crystal, space group, method, result
As6 Pd1 Si12, "R3̄, No. 148", DFT-r2SCAN, volume of the unit cell (hexagonal axes) 1219 Å³; number of atoms in the cell 57; volume per atom 21.39 Å³
Li2Fe3Mo3O8, C2/m, r2SCAN+U, volume of the unit cell (Z = 2) 337.9 Å³; volume per atom 10.56 Å³